| Formula | Symmetry | Method | Remark | Result |
|---|---|---|---|---|
| orthorhombic NdAuAl | Pnma, No. 62 | r²SCAN | - | L* 77; CIE a* 2; CIELAB b* 10; CIELAB chroma C* 11 |
| rhombohedral Tb7RhI12 | R-3, No. 148 | HSE06 | 4f levels left out | calculated energy gap 0.45 eV |